1. AuLa2Sb in Cmcm: r²SCAN+rVV10 ΔE_hull 97 meV atom⁻¹, cohesive energy (E_coh) 4.86 eV per atom, electronic density of states at the Fermi level N(E_F) 0.64 per eV per atom, unenhanced Sommerfeld coefficient γ 6.00 mJ/(mol K²), ρ_calc 7.94 g/cm^3, ΔH_f (incl. SOC) -1.110 eV per atom